Calculated properties

At the r²SCAN with HSE06 band edges level, a Si monovacancy in δ′-SrSiO3 in P21/c (crystallographic site 4e at (0.16, 0.09, 0.41), synthesis conditions most favoring the defect) shows a formation energy for EF in the middle of the band gap of 3.74 eV.
At the r²SCAN with HSE06 band edges level, Si on Al's site in Ag2AlBS4 in I-4 (in the growth that favours it most) (remark: further charges may be stable) shows a formation energy for EF in the middle of the band gap of 1.14 eV.
According to r²SCAN with HSE06 band edges, a substitutional Si dopant in diamond-cubic Ge in Fd-3m (in the growth limit that most favours this defect) has a formation energy for EF in the middle of the band gap of 0.06 eV.
At the r²SCAN+rVV10 with HSE06 band edges level, an O interstitial in PdSeO3 in C2/m (in equilibrium with the competing phases the host would decompose into) (remark: further charges may be stable) shows a formation energy for EF in the middle of the band gap of 2.19 eV.
At the r²SCAN with HSE06 band edges level, N on S's site in Cu2CdSnSe3S in Cm (in the growth that favours it most) shows a formation energy for EF in the middle of the band gap of 2.90 eV.
At the r²SCAN with HSE06 band edges level, an O monovacancy in sapphire (Al2O3) (in the growth limit that most favours this defect) shows a formation energy for EF in the middle of the band gap of 1.81 eV.
According to r²SCAN with HSE06 band edges, a Li atom occupying a Zn lattice site in ZrCuSiAs-type LaZnAsO (in the growth limit that most favours this defect) has a formation energy for EF in the middle of the band gap of -0.65 eV.
According to r²SCAN+rVV10 with HSE06 band edges, a Sb atom occupying a Se lattice site in BaAsSe3 in P21/c (crystallographic site 4e at (0.36, 0.5, 0.27), synthesis conditions most favoring the defect) (remark: further charges may be stable) has a formation energy for EF in the middle of the band gap of 2.20 eV.
According to r²SCAN with HSE06 band edges, an O monovacancy in ZnAl2O4 spinel in Fd-3m (in the growth limit that most favours this defect) (remark: further charges may be stable) has a formation energy for EF in the middle of the band gap of 2.36 eV.
According to r²SCAN+rVV10 with HSE06 band edges, a Sr monovacancy in cubic antiperovskite Sr3SnO (in the growth limit that most favours this defect) has a formation energy for EF in the middle of the band gap of 0.39 eV.
According to r²SCAN+rVV10 with HSE06 band edges, Nd on Ge's site in Ge2SeS in Pmc21 (site 2a at 0 0.11 0, in the growth that favours it most) has a formation energy for EF in the middle of the band gap of 1.15 eV.
According to r²SCAN+rVV10 with HSE06 band edges, a Se monovacancy in SiSe2 in P21/c (crystallographic site 4e at (0.49, 0.19, 0.73), synthesis conditions most favoring the defect) has a formation energy for EF in the middle of the band gap of 1.28 eV.